First-principles data

According to PBE0, ScGdS3 (Pnma, No. 62) has a unit cell volume (Z = 4) of 430.4 Å³.
At the PET-OMat-S (machine-learned potential) level, hafnium disulfide (Pca21, No. 29) shows a unit cell volume (Z = 4) of 238.5 Å³ and a volume per atom of 19.87 Å³.
At the r2SCAN+rVV10 level, AgGaSe2O8 (C2/m, No. 12) shows a unit cell volume of 308.6 Å³ and a number of atoms in the cell of 24.
At the DFT (LDA) level, Al2Ni3Ca (P6/mmm, No. 191) shows a unit cell volume (6 atoms) of 85.03 Å³.
According to hybrid DFT (HSE06), B11 AgZr (P4/nmm, No. 129) has a unit cell volume (4 atoms) of 80.36 Å³.
At the DFT (PBEsol) level, CdLa2Ge3 (Pnma, No. 62) shows a unit cell volume (24 atoms) of 581.3 Å³.
According to DFT (LDA), rutile GeO2 (P42/mnm) has a unit cell volume (Z = 2) of 54.46 Å³ and a volume per atom of 9.077 Å³.
At the DFT (r2SCAN) level, Cu2CaSb2 (P4/nmm, No. 129) shows a unit cell volume of 215.2 Å³, a number of formula units Z of 2 and a volume per atom of 21.52 Å³.
According to DFT (r2SCAN), FeCuCl4 (P-42c, No. 112) has a unit cell volume of 296.6 Å³ and a number of atoms in the cell of 12.
According to vdW-DF-cx, Mo2TaSi2C5 (P3m1, No. 156) has a unit cell volume (10 atoms) of 121.3 Å³ and a volume per atom of 12.13 Å³.
According to DFT (LDA), FeCs2Cl4 (I4/mmm, No. 139) has a unit cell volume (Z = 2) of 387.2 Å³ and a volume per atom of 27.66 Å³.
At the hybrid DFT (HSE06) level, PbSr6O8 (Fm-3m, No. 225) shows a unit cell volume (60 atoms) of 1058 Å³.
According to rVV10, diiron phosphide (P-62m, No. 189) has a unit cell volume (9 atoms) of 101.5 Å³ and a volume per atom of 11.28 Å³.
According to DFT (PBEsol), AlCrRh4Ga2 (P4/mmm) has a unit cell volume of 106.4 Å³ and a number of formula units Z of 1.
At the r2SCAN+rVV10 level, AlCo3V2 (P4/mmm, No. 123) shows a unit cell volume of 70.71 Å³, a number of atoms in the cell of 6 and a volume per atom of 11.78 Å³.
According to MACE-MPA-0 (machine-learned potential), USbTe (P4/nmm) has a unit cell volume of 168.3 Å³ and a number of atoms in the cell of 6.
According to DFT (r2SCAN), Nd2Zn6PbGe2 (Amm2) has a unit cell volume of 434.1 Å³ and a number of formula units Z of 2.
At the r2SCAN+rVV10 level, Ag4CoS3 (Cc) shows a unit cell volume of 609.6 Å³ and a number of atoms in the cell of 32.
At the r2SCAN+rVV10 level, Cs3(OH)3·2H2O (Pm) shows a unit cell volume of 205.1 Å³, a number of formula units Z of 1 and a volume per atom of 13.67 Å³.
At the DFT (PBEsol) level, Ba2Li3Al (Cm) shows a unit cell volume of 370.5 Å³, a number of atoms in the cell of 12 and a volume per atom of 30.87 Å³.
At the hybrid DFT (HSE06) level, VTiO4 (P212121, No. 19) shows a unit cell volume (24 atoms) of 214.3 Å³.
According to rigid-ion Morse (force field), Li2O (I41/amd) has a unit cell volume (12 atoms) of 114.8 Å³ and a volume per atom of 9.566 Å³.
At the DFT (PBE) level, Mo3W (P4/mmm, No. 123) shows a unit cell volume of 63.34 Å³ and a number of formula units Z of 1.
According to hybrid DFT (HSE06), Ge6SSe4Te (P3m1, No. 156) has a unit cell volume of 283.5 Å³, a number of atoms in the cell of 12 and a volume per atom of 23.63 Å³.